Computed values

Formula, Symmetry, Theory, Remark, Result
orthorhombic lithium copper manganese telluride LiCuMn3Te4, Pna2_1, r2SCAN, -, magnetic moment 0.00 μB/formula unit
tetragonal gadolinium rhodium carbide GdRhC2, P4_1, PBE+U, another spin order may be lower, total spin moment 7.09 μB/formula unit
K3B6O10Br, R3m, r2SCAN, -, total spin moment per formula unit 0.00 μB
tetragonal gadolinium rhodium boride GdRh4B4, P4_2/nmc, PBE+U, -, net magnetic moment 7.16 μB per formula unit
K2PdAs, Cmcm, PBEsol, -, net magnetic moment 0.39 μB/formula unit
α-Sn2P2O7, -, HSE06, -, magnetic moment per formula unit 0.00 μB
trigonal hafnium aluminum carbide HfAlC, P3, PBEsol, -, magnetic moment 0.00 μB/formula unit
tetragonal SrMnSO2, P4/mmm, PBE, -, total spin moment 0.00 μB per formula unit
orthorhombic sodium platinum boride NaPt2B2, Fddd, PBE, -, net magnetic moment 0.00 μB per formula unit
cotunnite-type ZrO2, -, r2SCAN, -, magnetic moment 0.00 μB/formula unit
monoclinic K2CrCl4F2, C2/m, r²SCAN+U, the magnetic order is undecided, magnetic moment 0.00 μB/formula unit
cubic lanthanum titanium manganese sulfide La2TiMnS6, Fm-3m, PBE, another spin order may be lower, magnetic moment per formula unit 3.16 μB